Simulation summary

Formula & Space group & Case & Method & Static frequency of the lowest Γ-point optical phonon at 300 K from SCPH with a machine-learned potential [cm⁻¹] \\
\hline
ordered Cs$_{0.5}$Rb$_{0.25}$K$_{0.25}$O & #25 & temperature: 300 & PET-OMAD, anharmonic (SCPH), static frequency at 300 K (on a structure that the potential relaxed and DFT didn't) & 15 \\
potassium bismuthide (K$_{3}$Bi) & #194 & temperature: 300 & PET-OMAD, anharmonic (SCPH), static frequency at 300 K (on a structure that the potential relaxed and DFT didn't) & 26 \\
MgIn$_{2}$ & #139 & temperature: 300 & PET-OMAD, anharmonic (SCPH), static frequency at 300 K (on a structure that the potential relaxed and DFT didn't) & 46 \\
KMgI$_{3}$ & #194 & temperature: 300 & PET-OMAD, anharmonic (SCPH), static frequency at 300 K (on a structure that the potential relaxed and DFT didn't) & -14 \\